{"compound": "AgGaSnTe4", "space_group": "I-4", "system": "holes", "method": "r2SCAN + SOC", "remark": "The undoped crystal's own electrons and holes change the coefficient by 10 μV/K or more up to 10¹⁹ per cm³ at 900 K, and the second set's often at heavier doping and lower temperature too. Those values hang on the gap, and on giving electrons and holes the same relaxation time. r2SCAN usually makes a gap too narrow. HSE06 gives these bands a gap of 0.96 eV", "Seebeck coefficient α for a doping density of 1e+18/cm³ at 600 K [μV K⁻¹]": 489, "Seebeck coefficient α for a doping density of 1e+19/cm³ at 600 K [μV K⁻¹]": 310, "Seebeck coefficient α for a doping density of 1e+20/cm³ at 600 K [μV K⁻¹]": 175, "Seebeck coefficient α for a doping density of 1e+21/cm³ at 600 K [μV K⁻¹]": 82}
{"compound": "monoclinic ThTe3 (thorium tritelluride)", "space_group": "P21/m", "system": "electron transport", "method": "HSE06 + SOC", "Seebeck coefficient α for a doping density of 1e+18/cm³ at 600 K [μV K⁻¹]": -614, "Seebeck coefficient α for a doping density of 1e+19/cm³ at 600 K [μV K⁻¹]": -419, "Seebeck coefficient α for a doping density of 1e+20/cm³ at 600 K [μV K⁻¹]": -228, "Seebeck coefficient α for a doping density of 1e+21/cm³ at 600 K [μV K⁻¹]": -80}
{"compound": "monoclinic LaPdScSe3", "space_group": "P21/m", "system": "electron transport", "method": "HSE06 + SOC", "Seebeck coefficient α for a doping density of 1e+18/cm³ at 600 K [μV K⁻¹]": -91, "Seebeck coefficient α for a doping density of 1e+19/cm³ at 600 K [μV K⁻¹]": -226, "Seebeck coefficient α for a doping density of 1e+20/cm³ at 600 K [μV K⁻¹]": -132}
{"compound": "Zn2Pt3O8", "space_group": "C2/m", "system": "electrons", "method": "r2SCAN + SOC", "Seebeck coefficient α for a doping density of 1e+18/cm³ at 600 K [μV K⁻¹]": -728, "Seebeck coefficient α for a doping density of 1e+19/cm³ at 600 K [μV K⁻¹]": -530, "Seebeck coefficient α for a doping density of 1e+20/cm³ at 600 K [μV K⁻¹]": -333, "Seebeck coefficient α for a doping density of 1e+21/cm³ at 600 K [μV K⁻¹]": -145}
{"compound": "monoclinic PdP2O6", "space_group": "C2/c", "system": "hole transport", "method": "HSE06 + SOC", "remark": "The holes are so heavy that they may hop rather than move in bands, which the calculation assumes", "Seebeck coefficient α for a doping density of 1e+18/cm³ at 600 K [μV K⁻¹]": 827, "Seebeck coefficient α for a doping density of 1e+19/cm³ at 600 K [μV K⁻¹]": 628, "Seebeck coefficient α for a doping density of 1e+20/cm³ at 600 K [μV K⁻¹]": 430, "Seebeck coefficient α for a doping density of 1e+21/cm³ at 600 K [μV K⁻¹]": 227}
{"compound": "Sr2CaO3", "space_group": "P-3m1", "system": "holes", "method": "HSE06 + SOC", "Seebeck coefficient α for a doping density of 1e+18/cm³ at 600 K [μV K⁻¹]": 786, "Seebeck coefficient α for a doping density of 1e+19/cm³ at 600 K [μV K⁻¹]": 588, "Seebeck coefficient α for a doping density of 1e+20/cm³ at 600 K [μV K⁻¹]": 392, "Seebeck coefficient α for a doping density of 1e+21/cm³ at 600 K [μV K⁻¹]": 213}
{"compound": "tetragonal BaZnSbF", "space_group": "P4/nmm", "system": "hole transport", "method": "r2SCAN + SOC", "remark": "The undoped crystal's own electrons and holes change the coefficient by 10 μV/K or more up to 10²⁰ per cm³ at 300 K, up to 10²⁰ at 600 K and up to 10²¹ at 900 K, and the second set's often at heavier doping and lower temperature too. Those values, of which some even have their sign reversed, hang on the overlap, and on giving electrons and holes the same relaxation time. r2SCAN can close a real gap", "Seebeck coefficient α for a doping density of 1e+18/cm³ at 600 K [μV K⁻¹]": 1, "Seebeck coefficient α for a doping density of 1e+19/cm³ at 600 K [μV K⁻¹]": 3, "Seebeck coefficient α for a doping density of 1e+20/cm³ at 600 K [μV K⁻¹]": 21, "Seebeck coefficient α for a doping density of 1e+21/cm³ at 600 K [μV K⁻¹]": 45}
{"compound": "monoclinic K2ZnBr4 (potassium tetrabromozincate)", "space_group": "P21", "system": "hole transport", "method": "r2SCAN + SOC", "Seebeck coefficient α for a doping density of 1e+18/cm³ at 600 K [μV K⁻¹]": 688, "Seebeck coefficient α for a doping density of 1e+19/cm³ at 600 K [μV K⁻¹]": 490, "Seebeck coefficient α for a doping density of 1e+20/cm³ at 600 K [μV K⁻¹]": 295, "Seebeck coefficient α for a doping density of 1e+21/cm³ at 600 K [μV K⁻¹]": 122}